When monoclinic C₁₁H₁₀CrO₃ [No. 11] is calculated with r2SCAN + spin-orbit coupling, the spin splitting of the valence band is 0.00 meV, the valence-band spin-splitting coefficient α is 0.00 eV Å, the spin splitting of the conduction band is 0.00 meV and the CB spin-splitting coefficient α is 0.00 eV Å.
We ran r2SCAN+rVV10 on monoclinic rubidium tin oxide Rb₅SnO₃(011) surface [No. 12] and found that its work function is 2.24 eV.
We ran r²SCAN on the Zr 3d level in tetragonal barium zirconium titanium oxide Ba₄ZrTi₃O₁₂ [No. 107] (reference: zirconium, in space group 194) and found that its core-level binding energy referenced to the VBM is 179.34 eV, its shift in binding energy is 0.54 eV, its initial-state core-level shift is -1.44 eV and its core-hole screening contribution to the binding energy shift is 1.98 eV.
When positive charge carriers (holes) in wurtzite indium antimonide is calculated with HSE06 + spin-orbit coupling, the 300 K Seebeck coefficient when doped to 1e+18 carriers per cubic centimeter is 296 μV/K, the 300 K Seebeck coefficient when doped to 1e+19 carriers per cubic centimeter is 160 μV/K and the 300 K Seebeck coefficient when doped to 1e+20 carriers per cubic centimeter is 71 μV/K.
When the (10-12) surface of VS [P63/mmc] (ending in S over 2 V) is calculated with r²SCAN, the surface energy σ is 1.22 J m-2.
We ran r²SCAN on rhombohedral scandium monoxide (ScO) [No. 166] and found that its real part ε1 of the complex permittivity for 633 nm light is -2.5 and its imaginary part of the dielectric function at 633 nm is 9.7.
We ran SCAN+rVV10 on orthorhombic Co-Pt-Ni-Al compound Co₂Pt₂NiAl₅ [No. 38] (+2.4% axial strain in the [010] direction) (remark: doubtful) and found that its largest local spin magnetic moment μ_spin is 1.073 μ_B.
We ran r²SCAN on hexagonal Sc-Pt-In compound ScPt₂In [No. 194] and found that its smallest platinum–platinum separation d_min is 2.68 Å, its nearest-neighbour bond length d(Sc–Pt) is 2.72 Å and its nearest-neighbour bond length d(Pt–In) is 2.83 Å.